Simulation summary

Compound	Space group	Functional	Result
CaMg14CrO16	#47	r2SCAN+U	hull distance 74 meV/atom; calculated density 3.68 g/cm³
C14H12F2N4S2	#2	r2SCAN+rVV10	hull distance 281 meV/atom; cohesive energy 4.92 eV atom⁻¹; calculated density 1.64 g/cm³
CaLuIO6	#163	DFT-r2SCAN	hull distance 10 meV/atom; cohesive energy 4.81 eV atom⁻¹; calculated density 5.85 g/cm³; formation energy with SOC -2.052 eV atom⁻¹
C10H26Cu3N4O20	P-1	r2SCAN+U+rVV10	hull distance 123 meV/atom; calculated density 2.11 g/cm³
AcNpN2I	#11	r2SCAN+rVV10	hull distance 3 meV/atom; cohesive energy 5.64 eV atom⁻¹; calculated density 8.14 g/cm³; formation energy with SOC -1.674 eV atom⁻¹
InPF6	#166	DFT-r2SCAN	hull distance 34 meV/atom; cohesive energy 4.01 eV atom⁻¹; calculated density 3.59 g/cm³
Np2PON	#156	DFT-r2SCAN	hull distance 0.0 meV/atom; cohesive energy 6.12 eV atom⁻¹; calculated density 10.53 g/cm³; formation energy with SOC -2.181 eV atom⁻¹
HfSnBr6	#163	r2SCAN+rVV10	hull distance 0.0 meV/atom; cohesive energy 3.68 eV atom⁻¹; calculated density 4.83 g/cm³; formation energy with SOC -1.291 eV atom⁻¹
Rb2NaMnF6	I4/mmm	r2SCAN+U	hull distance 0.0 meV/atom; calculated density 4.01 g/cm³
AcCuOsO6	#1	DFT-r2SCAN	hull distance 45 meV/atom; cohesive energy 5.37 eV atom⁻¹; calculated density 7.69 g/cm³; formation energy with SOC -1.749 eV atom⁻¹
Cs4Be3O5	#15	DFT-r2SCAN	hull distance 9 meV/atom; cohesive energy 4.49 eV atom⁻¹; calculated density 4.74 g/cm³
Ni2GeO4	Fd-3m	r2SCAN+U	hull distance 0.0 meV/atom; calculated density 6.03 g/cm³
KNaPbS2	#12	r2SCAN+rVV10	hull distance 110 meV/atom; cohesive energy 3.23 eV atom⁻¹; calculated density 3.69 g/cm³; formation energy with SOC -0.928 eV atom⁻¹
Tl2InBr5	I4mm	r2SCAN+rVV10	hull distance 76 meV/atom; cohesive energy 2.77 eV atom⁻¹; calculated density 5.23 g/cm³; formation energy with SOC -0.874 eV atom⁻¹
BaCa2Bi2	#164	r2SCAN+rVV10	hull distance 0.0 meV/atom; cohesive energy 3.48 eV atom⁻¹; calculated density 5.26 g/cm³; formation energy with SOC -1.111 eV atom⁻¹
Li2MgSiS4	#31	DFT-r2SCAN	hull distance 0.0 meV/atom; cohesive energy 4.01 eV atom⁻¹; calculated density 2.00 g/cm³